Calculated properties

Sr2Pt2Ga (space group C2/m) by WC -> N(E) within ~0.4 eV of EF 0.450 states/eV per atom
Ti3Al7Ge2 (space group C2/m) by r2SCAN -> E_form -0.41 eV/atom
Cu2MgO4 (space group Fd-3m) by r2SCAN -> electron density-of-states effective mass 1.3 m_e, conduction-band effective DOS at 300 K 3.9e+19 cm^-3, energy separation to the next conduction band of the same spin 0.00 eV, absolute energy difference between the majority- and minority-spin conduction band edges 4.08 eV, effective mass of a hole (m*h) 3.8 m_e, hole DOS effective mass 7.8 m_e
Ti2Pt2GaSb (space group I-42d) by r2SCAN -> distance between the nearest titanium and platinum atoms 2.56 angstrom, distance between the nearest platinum and gallium atoms 2.60 angstrom, distance between the nearest platinum and antimony atoms 2.67 angstrom
MgNiRhSn (space group F-43m) by r2SCAN -> mean net atomic charge of Mg from Bader analysis 1.61 e, mean net atomic charge of Ni from Bader analysis -0.53 e, mean net atomic charge of Rh from Bader analysis -1.31 e, mean net atomic charge of Sn from Bader analysis 0.23 e
CoMn2S4 (space group Fd-3m) by HSE06 -> computed single-spin-channel band gap 1.93 eV
NaTaO3 (space group R-3c) by B3LYP -> computed direct gap Eg^dir 4.45 eV, computed energy gap including spin-orbit interaction 4.32 eV, density 6.94 g/cm³, E_compound − E_competing phases -57 meV/atom [experiment: NaTaO3 (Pnma): density = 7.127 g/cm³ (single crystal); NaTaO3 (orthorhombic perovskite, Pnma): band gap = 4.0 eV]
CsLiPuCl6 (space group P-31c) by r²SCAN+rVV10 -> hole effective mass in the ab plane 5.8 m_e
Cs2Ce4Cu4S9 (space group C2/m) by r2SCAN -> Vzz(Cs) 6.63 ×10²¹ V/m², (Vxx − Vyy)/Vzz at the Cs site 0.87, unsigned quadrupole coupling constant (QCC) of Cs 0.549 MHz, highest ν_NQR(Cs) 0.108 MHz
NaLaTeS (space group R-3m) by r²SCAN+rVV10 shifted to the HSE06 gap -> long-wavelength index of refraction 2.35, ε∞ 5.54, RI at 589 nm 2.51, optical birefringence (λ → ∞) 0.008, birefringence Δn at 589 nm 0.016, Abbe number 12
Ca2Pd3As (space group R-3m) by r2SCAN -> shear modulus 33.0 GPa, modulus of elasticity in tension 88.9 GPa, negative ratio of transverse to axial strain 0.35, density 6.99 g/cm³, bulk modulus B 95.6 GPa, universal anisotropy 0.77
K2ZrGe2O7 (space group C2/c) by HSE06 -> computed direct gap Eg^dir 5.97 eV, computed energy gap including spin-orbit interaction 5.94 eV
La6GeSb2Te3 (space group C2/m) by r²SCAN+rVV10 -> unsigned quadrupole coupling constant (QCC) of Sb 23.3 MHz, highest ν_NQR(Sb) 6.95 MHz
Ba4LaPu3O12 (space group Im-3m) by r2SCAN -> magnitude of ms(Pu) with SOC 3.08 Bohr magnetons
C3H5AuClN (space group P21/m) by r²SCAN+D3(BJ) -> conduction-band effective mass 2.34 m_e
CuAu (space group P6/mmm) by WC -> N(E) within ~0.2 eV of EF 0.328 states/eV per atom
Li3Cu4CrO8 (space group C2/m) by r²SCAN+U -> distance between the nearest copper and oxygen atoms 1.91 angstrom, distance between the nearest chromium and oxygen atoms 1.94 angstrom, distance between the nearest lithium and oxygen atoms 2.06 angstrom
GaSe(0001) (P-6m2) on a Bi2GeTe4(0001) (R-3m) substrate by r²SCAN+rVV10 -> work of separation W_sep 0.215 J/m², smallest cross-interface atomic separation 3.67 angstrom, interfacial dipole shift -0.0416 eV
Sb2Si3O9 (space group P63/m) by r²SCAN+rVV10 shifted to the HSE06 gap -> long-wavelength index of refraction 1.79, ε∞ 3.20, RI at 589 nm 1.81, optical birefringence (λ → ∞) 0.068, birefringence Δn at 589 nm 0.075, Abbe number 42
CuNiFe2Cr8S16 (space group R3m) by r2SCAN -> unsigned quadrupole coupling constant (QCC) of Ni 67.1 MHz, highest ν_NQR(Ni) 33.6 MHz
Ba2AgZn3Ge4 (space group P-4m2) by r2SCAN -> stiffness coefficient c11 98.4 GPa, stiffness coefficient c12 38.9 GPa, stiffness coefficient c13 43.7 GPa, stiffness coefficient c33 98.5 GPa, stiffness coefficient c44 47.4 GPa, stiffness coefficient c66 34.9 GPa
AgIrS2 (space group P21/m), neutral V_Ag defect, Ag-rich growth conditions by r2SCAN -> ΔEf 0.84 eV
CaLaPt2 (space group Amm2) by r2SCAN -> ε1 at 633 nm 4.6, ε2 at 633 nm 17
α-Mg2V2O7 (space group P21/c), V on Mg's site, site 4e at 0.15 0.12 0.46 by HSE06 -> (0/-) level relative to the valence band maximum 3.95 eV, (0/-) level's depth below the conduction band minimum 0.84 eV, (-/2-) level relative to the valence band maximum 3.96 eV, (-/2-) level's depth below the conduction band minimum 0.82 eV